First-principles data

Crystal, Space group, Theory, Result
monoclinic Na3MoF6, P21/c, r²SCAN+U, nearest neighbours (Mo–F) 2.06 Å; nearest neighbours (Na–F) 2.20 Å
tetragonal Pd5InAl4, P4/mmm, r2SCAN meta-GGA, nearest neighbours (Pd–Al) 2.60 Å; nearest neighbours (Pd–In) 2.89 Å
La2Cu4GaAl, P-3m1, r2SCAN meta-GGA, nearest neighbours (Cu–Al) 2.49 Å; nearest neighbours (Cu–Ga) 2.49 Å; nearest neighbours (La–Cu) 2.98 Å
tetragonal V2Ni9Si, P4/mmm, r2SCAN meta-GGA, nearest neighbours (Ni–Ni) 2.46 Å; nearest neighbours (Ni–Si) 2.46 Å; nearest neighbours (V–Ni) 2.47 Å
monoclinic TlCr2SnO8, C2/m, r²SCAN+U, nearest neighbours (Cr–O) 1.60 Å; nearest neighbours (Sn–O) 2.04 Å; nearest neighbours (Tl–O) 2.86 Å
Pb3Cd3(BO3)4, P63/m, r2SCAN meta-GGA, nearest neighbours (B–O) 1.36 Å; nearest neighbours (Cd–O) 2.22 Å; nearest neighbours (Pb–O) 2.30 Å
triclinic LaAu6Al3, P1, r2SCAN meta-GGA, nearest neighbours (Au–Al) 2.51 Å; nearest neighbours (La–Au) 3.06 Å
monoclinic V3Mo3Ru, P21/m, r2SCAN meta-GGA, nearest neighbours (V–Ru) 2.59 Å; nearest neighbours (V–Mo) 2.61 Å; nearest neighbours (Mo–Ru) 2.62 Å
FeB-type EuCu, -, r2SCAN meta-GGA, nearest neighbours (Cu–Cu) 2.49 Å; nearest neighbours (Eu–Cu) 3.04 Å
RbMgMoF6, Imma, r²SCAN+U, nearest neighbours (Mg–F) 1.91 Å; nearest neighbours (Mo–F) 2.05 Å; nearest neighbours (Rb–F) 2.88 Å
tetragonal Sr2IrPd3Ge4, P-4m2, r2SCAN meta-GGA, nearest neighbours (Ir–Ge) 2.51 Å; nearest neighbours (Pd–Ge) 2.51 Å; nearest neighbours (Sr–Pd) 3.27 Å
monoclinic USn4Se7, Cm, r²SCAN+rVV10, nearest neighbours (Sn–Se) 2.64 Å; nearest neighbours (U–Se) 2.77 Å